1. Sc-Ni-Ga compound ScNiGa$_5$ in P4/mmm: MS1 cell volume 111.8 Å³, number of formula units Z 1
2. La-Ir-Zn compound LaIrZn in Imma: r2SCAN+SOC (remark: doubtful: it relaxed to a cell whose proportions differ from the given one's by over 8%) cell volume 231.8 Å³, number of formula units Z 4